Computed values

r²SCAN gives MgZn2S3 (Cmc21) a P_s of 60.4 μC/cm2, a ferroelectric switching barrier (upper bound) of 135 meV per atom, a potential-well depth of the polar phase (upper limit) of 135 meV per atom, an intrinsic coercive field E_c (upper bound) of 30.7 MV/cm and an E_nonpolar − E_polar of 135 meV per atom. MACE-MPA-0 (machine-learned potential) gives HfZrOsCo (F-43m, No. 216) a lowest q = 0 optical phonon frequency ν_opt (minus sign if imaginary) of 130.8 1/cm. r²SCAN+rVV10 gives NH4Mo5S10·2NH3 (Pm, No. 6) a ρ of 3.46 g/cm³, an energy above the convex hull of competing phases of 11 meV per atom, a cohesive energy per atom of 4.20 eV/atom and a Fermi-level density of states of 0.24 per eV per atom. r²SCAN gives SrRh2Ga2 (P4/nmm, No. 129) an interband contribution to ε_2 at 3 eV of 8.9 and an interband contribution to ε_2 at 5 eV of 3.7.